orthorhombic Sr₂Sn in Pnma, #62 (calculated at 300 K) was studied in r²SCAN, where its median free path (heat carriers) equals 12 nm, its median speed (heat carriers) equals 1.6 km/s and its median lifetime (heat carriers) equals 6.7 ps.
tetragonal HgCdS₂ in I-42d, #122 (calculated at 300 K) was studied in r2SCAN+rVV10, where its median free path (heat carriers) equals 5.2 nm, its median speed (heat carriers) equals 1.3 km/s and its median lifetime (heat carriers) equals 3.4 ps.
Within r²SCAN, orthorhombic ZnInCrSe₄ in Imma, #74 (calculated at 300 K) is found to have a median free path (heat carriers) of 100 nm, a median speed (heat carriers) of 2.3 km/s and a median lifetime (heat carriers) of 38 ps.
Within r2SCAN+rVV10, monoclinic LaBiS₃ in P2₁/m, #11 (calculated at 600 K) is found to have a median free path (heat carriers) of 8.3 nm, a median speed (heat carriers) of 1.9 km/s and a median lifetime (heat carriers) of 4.2 ps.
orthorhombic Zn₂CrN₃ in Cmc2₁, #36 (calculated at 600 K) was studied in r²SCAN, where its median free path (heat carriers) equals 89 nm, its median speed (heat carriers) equals 3.2 km/s and its median lifetime (heat carriers) equals 23 ps.
Within r²SCAN, Ba2Bi2Si4O13 in C2/c (at 300 K) is found to have a median free path (heat carriers) of 18 nm, a median speed (heat carriers) of 2.1 km/s and a median lifetime (heat carriers) of 8.1 ps.
Within r²SCAN, orthorhombic Ca₃MgSn₂ in Ibam, #72 (calculated at 600 K) is found to have a median free path (heat carriers) of 12 nm, a median speed (heat carriers) of 2.4 km/s and a median lifetime (heat carriers) of 4.5 ps.
ZnMn2GeO6 in R3 (at 300 K) was studied in r2SCAN+U, where its median free path (heat carriers) equals 46 nm, its median speed (heat carriers) equals 3.6 km/s and its median lifetime (heat carriers) equals 11 ps.
trigonal Ba₃HfZr₂O₉ in P-3m1, #164 (calculated at 600 K) was studied in r²SCAN, where its median free path (heat carriers) equals 1.9 nm, its median speed (heat carriers) equals 3.1 km/s and its median lifetime (heat carriers) equals 0.80 ps.
monoclinic CaV₂O₆ in C2/m, #12 (calculated at 300 K) was studied in r²SCAN, where its median free path (heat carriers) equals 6.2 nm, its median speed (heat carriers) equals 3.3 km/s and its median lifetime (heat carriers) equals 2.0 ps.
Within r²SCAN, BiTeO4 in C2 (at 600 K) is found to have a median free path (heat carriers) of 1.3 nm, a median speed (heat carriers) of 1.6 km/s and a median lifetime (heat carriers) of 1.2 ps.
rhombohedral ScAlO₃ in R-3, #148 (calculated at 600 K) was studied in r²SCAN, where its median free path (heat carriers) equals 17 nm, its median speed (heat carriers) equals 5.1 km/s and its median lifetime (heat carriers) equals 3.1 ps.